Computed values

Ti3SnO (Cmcm); DFT (r2SCAN); bandwidth of hyperbolic dispersion: 0.00 eV; chroma C*: 2; L*: 77; CIELAB a*: 1; CIE 1976 colour parameter b*: 2; minimum plasma energy over polarizations: 2.51 eV
La$_4$Cu$_5$Sb$_8$ (P4mm); DFT (r2SCAN); bandwidth of hyperbolic dispersion: 0.66 eV; chroma C*: 1; L*: 76; CIELAB a*: 1; CIE 1976 colour parameter b*: -1; minimum plasma energy over polarizations: 0.53 eV
Sn3SbTe2 (Immm); r2SCAN+rVV10; bandwidth of hyperbolic dispersion: 0.13 eV; chroma C*: 3; L*: 89; CIELAB a*: 1; CIE 1976 colour parameter b*: -2; minimum plasma energy over polarizations: 4.46 eV